DFT results

Task: estimate the TASK result for Na2ZnCl4 in Fd-3m, No. 227.
Answer: TASK-calculated energy separation between the lowest direct gap and the fundamental gap 0.00 eV

Q: What does TASK give for AgGaSiSe4 in I-4, No. 82?
A: The TASK-calculated energy separation between the lowest direct gap and the fundamental gap is 0.09 eV.

Task: estimate the TASK result for LiInS2 in Fd-3m, No. 227.
Answer: TASK-calculated energy separation between the lowest direct gap and the fundamental gap 0.15 eV

Task: estimate the TASK result for CaB2O4 in C2/c, No. 15.
Answer: TASK-calculated energy separation between the lowest direct gap and the fundamental gap 0.15 eV

Q: What does TASK give for Li4HgS3 in P4/mmm, No. 123?
A: The TASK-calculated energy separation between the lowest direct gap and the fundamental gap is 0.29 eV.

Q: What does TASK give for Li7Mg2F11 in P1, No. 1?
A: The TASK-calculated energy separation between the lowest direct gap and the fundamental gap is 0.03 eV.

Q: What does TASK give for CsSrBr3 in Pnma, No. 62?
A: The TASK-calculated energy separation between the lowest direct gap and the fundamental gap is 0.03 eV.